Calculated properties

We ran HSE06 + SOC on n-type carriers in caesium dichloroiodide (CsICl2) in R-3m, No. 166 and found that its thermoelectric power at 600 K and a carrier density of 1e+18 cm⁻³ is -748 uV/K, its thermoelectric power at 600 K and a carrier density of 1e+19 cm⁻³ is -550 uV/K, its thermoelectric power at 600 K and a carrier density of 1e+20 cm⁻³ is -355 uV/K and its thermoelectric power at 600 K and a carrier density of 1e+21 cm⁻³ is -176 uV/K.
We ran r2SCAN + SOC on p-type carriers in PbC12N4H10Cl2 in P-1, No. 2 and found that its thermoelectric power at 600 K and a carrier density of 1e+18 cm⁻³ is 734 uV/K, its thermoelectric power at 600 K and a carrier density of 1e+19 cm⁻³ is 536 uV/K, its thermoelectric power at 600 K and a carrier density of 1e+20 cm⁻³ is 337 uV/K and its thermoelectric power at 600 K and a carrier density of 1e+21 cm⁻³ is 131 uV/K.
We ran r2SCAN + SOC on p-type carriers in ordered Cd0.25Zn0.75Se in P-4m2, No. 115 and found that its thermoelectric power at 600 K and a carrier density of 1e+18 cm⁻³ is 606 uV/K, its thermoelectric power at 600 K and a carrier density of 1e+19 cm⁻³ is 409 uV/K, its thermoelectric power at 600 K and a carrier density of 1e+20 cm⁻³ is 224 uV/K and its thermoelectric power at 600 K and a carrier density of 1e+21 cm⁻³ is 78 uV/K.
When n-type carriers in Ge1 Pd1 S1 in Pca21, No. 29 is calculated with HSE06 + SOC, the thermoelectric power at 600 K and a carrier density of 1e+18 cm⁻³ is -395 uV/K, the thermoelectric power at 600 K and a carrier density of 1e+19 cm⁻³ is -287 uV/K, the thermoelectric power at 600 K and a carrier density of 1e+20 cm⁻³ is -131 uV/K and the thermoelectric power at 600 K and a carrier density of 1e+21 cm⁻³ is -63 uV/K.
When n-type carriers in As2 Si1 Te4 in R-3m, No. 166 is calculated with r2SCAN + SOC (remark: The undoped crystal's own electrons and holes change the coefficient by 10 μV/K or more up to 10²⁰ per cm³ at 300 K, up to 10²⁰ at 600 K and up to 10²¹ at 900 K, and the second set's often at heavier doping and lower temperature too. Those values hang on the overlap, and on giving electrons and holes the same relaxation time. r2SCAN can close a real gap. HSE06 gives these bands a gap of 0.02 eV), the thermoelectric power at 600 K and a carrier density of 1e+19 cm⁻³ is -12 uV/K, the thermoelectric power at 600 K and a carrier density of 1e+20 cm⁻³ is -74 uV/K and the thermoelectric power at 600 K and a carrier density of 1e+21 cm⁻³ is -105 uV/K.
When n-type carriers in In1 Sb1 Se1 Sn1 in R3m, No. 160 is calculated with r2SCAN + SOC (remark: The undoped crystal's own electrons and holes change the coefficient by 10 μV/K or more up to 10²⁰ per cm³ at 300 K, up to 10²⁰ at 600 K and up to 10²⁰ at 900 K, and the second set's often at heavier doping and lower temperature too. Those values, of which some even have their sign reversed, hang on the overlap, and on giving electrons and holes the same relaxation time. r2SCAN can close a real gap. HSE06 gives these bands no gap), the thermoelectric power at 600 K and a carrier density of 1e+18 cm⁻³ is 26 uV/K, the thermoelectric power at 600 K and a carrier density of 1e+19 cm⁻³ is 23 uV/K and the thermoelectric power at 600 K and a carrier density of 1e+20 cm⁻³ is -13 uV/K.
We ran HSE06 + SOC on holes in Sn3O4 in P42/mbc and found that its thermoelectric power at 600 K and a carrier density of 1e+18 cm⁻³ is 715 uV/K, its thermoelectric power at 600 K and a carrier density of 1e+19 cm⁻³ is 517 uV/K, its thermoelectric power at 600 K and a carrier density of 1e+20 cm⁻³ is 320 uV/K and its thermoelectric power at 600 K and a carrier density of 1e+21 cm⁻³ is 134 uV/K.
When p-type carriers in Ag1 Ge1 O5 Sb1 in C2/c, No. 15 is calculated with HSE06 + SOC (remark: The holes are so heavy that they may hop rather than move in bands, which the calculation assumes), the thermoelectric power at 600 K and a carrier density of 1e+18 cm⁻³ is 830 uV/K, the thermoelectric power at 600 K and a carrier density of 1e+19 cm⁻³ is 632 uV/K, the thermoelectric power at 600 K and a carrier density of 1e+20 cm⁻³ is 434 uV/K and the thermoelectric power at 600 K and a carrier density of 1e+21 cm⁻³ is 241 uV/K.
When n-type carriers in Ba2 La1 S5 Sn1 in Cmc21, No. 36 is calculated with HSE06 + SOC, the thermoelectric power at 600 K and a carrier density of 1e+18 cm⁻³ is 3 uV/K, the thermoelectric power at 600 K and a carrier density of 1e+19 cm⁻³ is 3 uV/K, the thermoelectric power at 600 K and a carrier density of 1e+20 cm⁻³ is 3 uV/K and the thermoelectric power at 600 K and a carrier density of 1e+21 cm⁻³ is 1 uV/K.
We ran r2SCAN + SOC on electrons in β-Zn2P2O7 in C2/m and found that its thermoelectric power at 600 K and a carrier density of 1e+18 cm⁻³ is -476 uV/K, its thermoelectric power at 600 K and a carrier density of 1e+19 cm⁻³ is -281 uV/K and its thermoelectric power at 600 K and a carrier density of 1e+20 cm⁻³ is -112 uV/K.
We ran r2SCAN + SOC on electrons in Cs3As5O9 in P31m and found that its thermoelectric power at 600 K and a carrier density of 1e+18 cm⁻³ is -539 uV/K, its thermoelectric power at 600 K and a carrier density of 1e+19 cm⁻³ is -342 uV/K, its thermoelectric power at 600 K and a carrier density of 1e+20 cm⁻³ is -160 uV/K and its thermoelectric power at 600 K and a carrier density of 1e+21 cm⁻³ is -53 uV/K.
We ran HSE06 + SOC on electrons in AgHg2GaS4 in I-42m and found that its thermoelectric power at 600 K and a carrier density of 1e+18 cm⁻³ is -326 uV/K, its thermoelectric power at 600 K and a carrier density of 1e+19 cm⁻³ is -149 uV/K and its thermoelectric power at 600 K and a carrier density of 1e+20 cm⁻³ is -47 uV/K.
When n-type carriers in As1 Ba1 S3 in P21/c, No. 14 is calculated with HSE06 + SOC, the thermoelectric power at 600 K and a carrier density of 1e+18 cm⁻³ is -744 uV/K, the thermoelectric power at 600 K and a carrier density of 1e+19 cm⁻³ is -546 uV/K, the thermoelectric power at 600 K and a carrier density of 1e+20 cm⁻³ is -347 uV/K and the thermoelectric power at 600 K and a carrier density of 1e+21 cm⁻³ is -148 uV/K.
When n-type carriers in Ba3 Bi2 O8 in R-3m, No. 166 is calculated with r2SCAN + SOC, the thermoelectric power at 600 K and a carrier density of 1e+18 cm⁻³ is -465 uV/K, the thermoelectric power at 600 K and a carrier density of 1e+19 cm⁻³ is -271 uV/K and the thermoelectric power at 600 K and a carrier density of 1e+20 cm⁻³ is -108 uV/K.
When electrons in PrBi2O4I in P4/mmm is calculated with r2SCAN + SOC, the thermoelectric power at 600 K and a carrier density of 1e+18 cm⁻³ is -428 uV/K, the thermoelectric power at 600 K and a carrier density of 1e+19 cm⁻³ is -236 uV/K and the thermoelectric power at 600 K and a carrier density of 1e+20 cm⁻³ is -83 uV/K.
When p-type carriers in tetragonal CsAuBr3 perovskite in I4/mmm, No. 139 is calculated with HSE06 + SOC, the thermoelectric power at 600 K and a carrier density of 1e+18 cm⁻³ is 546 uV/K, the thermoelectric power at 600 K and a carrier density of 1e+19 cm⁻³ is 357 uV/K, the thermoelectric power at 600 K and a carrier density of 1e+20 cm⁻³ is 176 uV/K and the thermoelectric power at 600 K and a carrier density of 1e+21 cm⁻³ is 54 uV/K.
When p-type carriers in Cl3 Nb1 Se1 in P2/c, No. 13 is calculated with r2SCAN + SOC (remark: The undoped crystal's own electrons and holes change the coefficient by 10 μV/K or more up to 10¹⁹ per cm³ at 900 K, and the second set's often at heavier doping and lower temperature too. Those values hang on the gap, and on giving electrons and holes the same relaxation time. r2SCAN usually makes a gap too narrow. HSE06 gives these bands a gap of 1.81 eV), the thermoelectric power at 600 K and a carrier density of 1e+18 cm⁻³ is 675 uV/K, the thermoelectric power at 600 K and a carrier density of 1e+19 cm⁻³ is 478 uV/K, the thermoelectric power at 600 K and a carrier density of 1e+20 cm⁻³ is 282 uV/K and the thermoelectric power at 600 K and a carrier density of 1e+21 cm⁻³ is 104 uV/K.
When holes in Rb2PdC2 in P-3m1 is calculated with r2SCAN + SOC, the thermoelectric power at 600 K and a carrier density of 1e+18 cm⁻³ is 766 uV/K, the thermoelectric power at 600 K and a carrier density of 1e+19 cm⁻³ is 568 uV/K, the thermoelectric power at 600 K and a carrier density of 1e+20 cm⁻³ is 369 uV/K and the thermoelectric power at 600 K and a carrier density of 1e+21 cm⁻³ is 171 uV/K.
When p-type carriers in bismuth orthoborate (BiBO3) in P21/c, No. 14 is calculated with HSE06 + SOC, the thermoelectric power at 600 K and a carrier density of 1e+18 cm⁻³ is 608 uV/K, the thermoelectric power at 600 K and a carrier density of 1e+19 cm⁻³ is 411 uV/K, the thermoelectric power at 600 K and a carrier density of 1e+20 cm⁻³ is 222 uV/K and the thermoelectric power at 600 K and a carrier density of 1e+21 cm⁻³ is 88 uV/K.
We ran r2SCAN + SOC on p-type carriers in Ca4 N4 Ti1 in P-1, No. 2 and found that its thermoelectric power at 600 K and a carrier density of 1e+18 cm⁻³ is 728 uV/K, its thermoelectric power at 600 K and a carrier density of 1e+19 cm⁻³ is 529 uV/K, its thermoelectric power at 600 K and a carrier density of 1e+20 cm⁻³ is 334 uV/K and its thermoelectric power at 600 K and a carrier density of 1e+21 cm⁻³ is 155 uV/K.
We ran r2SCAN + SOC on p-type carriers in B10 Ba2 O17 in P-1, No. 2 (remark: The holes are so heavy that they may hop rather than move in bands, which the calculation assumes) and found that its thermoelectric power at 600 K and a carrier density of 1e+18 cm⁻³ is 753 uV/K, its thermoelectric power at 600 K and a carrier density of 1e+19 cm⁻³ is 554 uV/K, its thermoelectric power at 600 K and a carrier density of 1e+20 cm⁻³ is 356 uV/K and its thermoelectric power at 600 K and a carrier density of 1e+21 cm⁻³ is 160 uV/K.
When p-type carriers in Sb1 Sc1 Te3 in Pnma, No. 62 is calculated with HSE06 + SOC, the thermoelectric power at 600 K and a carrier density of 1e+18 cm⁻³ is 602 uV/K, the thermoelectric power at 600 K and a carrier density of 1e+19 cm⁻³ is 405 uV/K, the thermoelectric power at 600 K and a carrier density of 1e+20 cm⁻³ is 217 uV/K and the thermoelectric power at 600 K and a carrier density of 1e+21 cm⁻³ is 58 uV/K.
When n-type carriers in O12 Rh2 Se4 Sr1 in P2/m, No. 10 is calculated with r2SCAN + SOC, the thermoelectric power at 600 K and a carrier density of 1e+18 cm⁻³ is -770 uV/K, the thermoelectric power at 600 K and a carrier density of 1e+19 cm⁻³ is -571 uV/K, the thermoelectric power at 600 K and a carrier density of 1e+20 cm⁻³ is -373 uV/K and the thermoelectric power at 600 K and a carrier density of 1e+21 cm⁻³ is -179 uV/K.
We ran r2SCAN + SOC on n-type carriers in Hf3 N2 O3 in Cm, No. 8 and found that its thermoelectric power at 600 K and a carrier density of 1e+18 cm⁻³ is -660 uV/K, its thermoelectric power at 600 K and a carrier density of 1e+19 cm⁻³ is -461 uV/K, its thermoelectric power at 600 K and a carrier density of 1e+20 cm⁻³ is -264 uV/K and its thermoelectric power at 600 K and a carrier density of 1e+21 cm⁻³ is -83 uV/K.